First-principles data

When Fe2SbAs3 (P21) is calculated with r2SCAN+rVV10, the maximum local magnetic moment is 1.94 μB, the saturation magnetization is 0.00 T, the absolute value of the spin polarization at EF is 0.00 % and the magnetic energy difference ΔE = E_other − EFM (lowest-energy other order) is -43 meV per magnetic atom.

When FeS2(100) covered by ZrH2(101) is calculated with r2SCAN+rVV10 (remark: this method failed a lab check: work of separation), the work of separation W_sep is 1.60 J m-2.

We ran DFT-PBEsol on cubic Sr2MnTeO6 (No. 225) (remark: not the ground state; doubtful: the k-mesh, or the interpolation on it, may be too coarse; without LO-TO splitting) and found that its highest-frequency Γ mode without LO–TO splitting is 610 cm⁻¹.

We ran r2SCAN+U and HSE06 on Ca2VO4 (Pbam) (remark: has imaginary modes) and found that its electronic contribution to the dielectric constant is 4.16, its refractive index is 2.04, its birefringence is 0.165, its optical reflectivity at photon energies below Eg is 0.117, its electronic polarizability volume is 10.2 Å³ per formula unit and its maximum polar-mode LO frequency ωLO is 780 cm⁻¹.

We ran r2SCAN+U+rVV10 on tetragonal Rb2WOCl5 (No. 107) and found that its number of 3p electrons per chlorine atom in filled states is 5.5 and its normalized first moment of the occupied Cl 3p projected density of states about the VBM is -2.17 eV.

We ran DFT-PBEsol on tetragonal ordered Ga0.5Al0.5Sb(110) (No. 122) (slab thickness = 13.0 Å) and found that its surface energy per unit area is 0.6 J m-2.

When Sr3GeO5 (P4/ncc) is calculated with hybrid DFT (HSE06), the theoretical minimum direct band gap is 4.58 eV, the theoretical band-gap energy (incl. SOC) is 4.58 eV, the density ρ is 4.80 g/cm^3 and the energy above the convex hull of competing phases is 3 meV/atom.

We ran DFT (r2SCAN) on monoclinic CsV3O8 (No. 11) and found that its rate of change of the band gap with pressure is 19.2 meV/GPa, its theoretical band-gap deformation potential dE_g/d ln V is -0.56 eV and its bulk modulus is 29.1 GPa.

We ran r2SCAN with HSE06 band edges on the point defect Mg_Y in orthorhombic YCoO3 (chemical potential limit: equilibrium with host decomposition phases) (remark: further charges may be stable) and found that its formation energy at the VBM for charge state 0 is 2.99 eV and its formation energy at the VBM for charge state -1 is 3.31 eV.

We ran r2SCAN+U on K3Cu2HP4O14 (P-1) and found that its dNN(H–O) is 1.20 angstrom, its dNN(P–O) is 1.50 angstrom, its dNN(Cu–O) is 1.95 angstrom and its dNN(K–O) is 2.71 angstrom.

We ran DFT (r2SCAN) on cubic In6Ge2IrO8 (No. 225) and found that its total spin moment M_spin with spin–orbit coupling (SOC) is 0.46 μB per formula unit.

We ran DFT (r2SCAN) on FeCo5 (Cmmm) and found that its electric field gradient (EFG) Vzz at iron nuclei is 1.09 ×10²¹ V/m² and its η of the EFG at Fe is 0.69.